Formula  Symmetry  Theory  ΔH_f [eV atom⁻¹]
Hf5CSb3  P63/mcm, No. 193  r2SCAN+rVV10  -0.7